{"formula": "Sn(SCN)F", "sg": "Pnma", "case": "holes", "xc": "r2SCAN+SOC", "highest power factor over relaxation time (300 K) [×10¹⁰ W/(m K² s)]": 14, "highest power factor over relaxation time (600 K) [×10¹⁰ W/(m K² s)]": 29, "highest power factor over relaxation time (900 K) [×10¹⁰ W/(m K² s)]": 38}
{"formula": "hexagonal Li2O2", "sg": "P63/mmc", "case": "electrons", "xc": "r2SCAN+SOC", "highest power factor over relaxation time (300 K) [×10¹⁰ W/(m K² s)]": 7.2, "highest power factor over relaxation time (600 K) [×10¹⁰ W/(m K² s)]": 21, "highest power factor over relaxation time (900 K) [×10¹⁰ W/(m K² s)]": 38}
{"formula": "orthorhombic Ba2YGeS5", "sg": "Cmc21, no. 36", "case": "hole carriers", "xc": "r2SCAN+SOC", "remark": "The undoped crystal's own electrons and holes change the coefficient by 10 μV/K or more up to 10²¹ per cm³ at 300 K, up to 10²¹ at 600 K and up to 10²¹ at 900 K, and the second set's often at heavier doping and lower temperature too. Those values, of which some even have their sign reversed, hang on the overlap, and on giving electrons and holes the same relaxation time. r2SCAN can close a real gap. HSE06 gives these bands no gap", "highest power factor over relaxation time (300 K) [×10¹⁰ W/(m K² s)]": 0.041, "highest power factor over relaxation time (600 K) [×10¹⁰ W/(m K² s)]": 2.2e-06, "highest power factor over relaxation time (900 K) [×10¹⁰ W/(m K² s)]": 0.00079}
{"formula": "trigonal La3Ga5ZrO14", "sg": "P321, no. 150", "case": "n-type carriers", "xc": "HSE06+SOC", "highest power factor over relaxation time (300 K) [×10¹⁰ W/(m K² s)]": 2.7, "highest power factor over relaxation time (600 K) [×10¹⁰ W/(m K² s)]": 7.5, "highest power factor over relaxation time (900 K) [×10¹⁰ W/(m K² s)]": 13}
{"formula": "Sc2S3", "sg": "C2/c", "case": "electrons", "xc": "HSE06+SOC", "highest power factor over relaxation time (300 K) [×10¹⁰ W/(m K² s)]": 13, "highest power factor over relaxation time (600 K) [×10¹⁰ W/(m K² s)]": 33, "highest power factor over relaxation time (900 K) [×10¹⁰ W/(m K² s)]": 53}
{"formula": "tetragonal SrCdBi2", "sg": "I4/mmm, no. 139", "case": "n-type carriers", "xc": "r2SCAN+SOC", "remark": "The undoped crystal's own electrons and holes change the coefficient by 10 μV/K or more up to 10²⁰ per cm³ at 300 K, up to 10²⁰ at 600 K and up to 10²¹ at 900 K, and the second set's often at heavier doping and lower temperature too. Those values hang on the overlap, and on giving electrons and holes the same relaxation time. r2SCAN can close a real gap. HSE06 gives these bands no gap", "highest power factor over relaxation time (300 K) [×10¹⁰ W/(m K² s)]": 71, "highest power factor over relaxation time (600 K) [×10¹⁰ W/(m K² s)]": 91, "highest power factor over relaxation time (900 K) [×10¹⁰ W/(m K² s)]": 86}
{"formula": "rock-salt potassium iodide", "case": "n-type carriers", "xc": "r2SCAN+SOC", "highest power factor over relaxation time (300 K) [×10¹⁰ W/(m K² s)]": 2.4, "highest power factor over relaxation time (600 K) [×10¹⁰ W/(m K² s)]": 6.5, "highest power factor over relaxation time (900 K) [×10¹⁰ W/(m K² s)]": 13}
{"formula": "rhombohedral Te2Se", "sg": "R3m, no. 160", "case": "hole carriers", "xc": "HSE06+SOC", "highest power factor over relaxation time (300 K) [×10¹⁰ W/(m K² s)]": 55, "highest power factor over relaxation time (600 K) [×10¹⁰ W/(m K² s)]": 120, "highest power factor over relaxation time (900 K) [×10¹⁰ W/(m K² s)]": 160}
{"formula": "spinel Y2MgSe4", "case": "n-type carriers", "xc": "HSE06+SOC", "highest power factor over relaxation time (300 K) [×10¹⁰ W/(m K² s)]": 2.4, "highest power factor over relaxation time (600 K) [×10¹⁰ W/(m K² s)]": 6.5, "highest power factor over relaxation time (900 K) [×10¹⁰ W/(m K² s)]": 15}
{"formula": "paraelectric tin hexathiohypodiphosphate", "case": "n-type carriers", "xc": "HSE06+SOC", "highest power factor over relaxation time (300 K) [×10¹⁰ W/(m K² s)]": 8.0, "highest power factor over relaxation time (600 K) [×10¹⁰ W/(m K² s)]": 18, "highest power factor over relaxation time (900 K) [×10¹⁰ W/(m K² s)]": 28}
{"formula": "Hg2SnSiAs4", "sg": "I-4", "case": "holes", "xc": "r2SCAN+SOC", "remark": "The undoped crystal's own electrons and holes change the coefficient by 10 μV/K or more up to 10¹⁹ per cm³ at 300 K, up to 10²⁰ at 600 K and up to 10²⁰ at 900 K, and the second set's often at heavier doping and lower temperature too. Those values, of which some even have their sign reversed, hang on the gap, and on giving electrons and holes the same relaxation time. r2SCAN usually makes a gap too narrow", "highest power factor over relaxation time (with a coefficient of at least 100 microvolt per K, 300 K) [×10¹⁰ W/(m K² s)]": 8.5, "highest power factor over relaxation time (with a coefficient of at least 100 microvolt per K, 600 K) [×10¹⁰ W/(m K² s)]": 30}
{"formula": "Sn4SeS3", "sg": "Pm", "case": "electrons", "xc": "r2SCAN+SOC", "remark": "The undoped crystal's own electrons and holes change the coefficient by 10 μV/K or more up to 10¹⁸ per cm³ at 900 K, and the second set's often at heavier doping and lower temperature too. Those values hang on the gap, and on giving electrons and holes the same relaxation time. r2SCAN usually makes a gap too narrow. HSE06 gives these bands a gap of 0.99 eV", "highest power factor over relaxation time (300 K) [×10¹⁰ W/(m K² s)]": 14, "highest power factor over relaxation time (600 K) [×10¹⁰ W/(m K² s)]": 44, "highest power factor over relaxation time (900 K) [×10¹⁰ W/(m K² s)]": 80}
{"formula": "BaMg5Si3", "sg": "Cmcm", "case": "holes", "xc": "r2SCAN+SOC", "remark": "The undoped crystal's own electrons and holes change the coefficient by 10 μV/K or more up to 10¹⁹ per cm³ at 300 K, up to 10²⁰ at 600 K and up to 10²⁰ at 900 K, and the second set's often at heavier doping and lower temperature too. Those values, of which some even have their sign reversed, hang on the overlap, and on giving electrons and holes the same relaxation time. r2SCAN can close a real gap. HSE06 gives these bands a gap of 0.07 eV", "highest power factor over relaxation time (with a coefficient of at least 100 microvolt per K, 300 K) [×10¹⁰ W/(m K² s)]": 8.8, "highest power factor over relaxation time (with a coefficient of at least 100 microvolt per K, 600 K) [×10¹⁰ W/(m K² s)]": 23, "highest power factor over relaxation time (with a coefficient of at least 100 microvolt per K, 900 K) [×10¹⁰ W/(m K² s)]": 39}
{"formula": "orthorhombic HgCdTe2", "sg": "Pmn21, no. 31", "case": "hole carriers", "xc": "r2SCAN+SOC", "remark": "The undoped crystal's own electrons and holes change the coefficient by 10 μV/K or more up to 10¹⁸ per cm³ at 300 K, up to 10¹⁹ at 600 K and up to 10²⁰ at 900 K, and the second set's often at heavier doping and lower temperature too. Those values, of which some even have their sign reversed, hang on the gap, and on giving electrons and holes the same relaxation time. r2SCAN usually makes a gap too narrow. HSE06 gives these bands a gap of 0.45 eV", "highest power factor over relaxation time (300 K) [×10¹⁰ W/(m K² s)]": 4.1, "highest power factor over relaxation time (600 K) [×10¹⁰ W/(m K² s)]": 12, "highest power factor over relaxation time (900 K) [×10¹⁰ W/(m K² s)]": 22}
{"formula": "tetragonal lithium titanosilicate (Li2TiSiO5)", "sg": "P4/nmm, no. 129", "case": "n-type carriers", "xc": "HSE06+SOC", "highest power factor over relaxation time (300 K) [×10¹⁰ W/(m K² s)]": 12, "highest power factor over relaxation time (600 K) [×10¹⁰ W/(m K² s)]": 22, "highest power factor over relaxation time (900 K) [×10¹⁰ W/(m K² s)]": 22}
{"formula": "tetragonal MgZrN2", "sg": "I41/amd, no. 141", "case": "hole carriers", "xc": "HSE06+SOC", "highest power factor over relaxation time (300 K) [×10¹⁰ W/(m K² s)]": 9.9, "highest power factor over relaxation time (600 K) [×10¹⁰ W/(m K² s)]": 33, "highest power factor over relaxation time (900 K) [×10¹⁰ W/(m K² s)]": 68}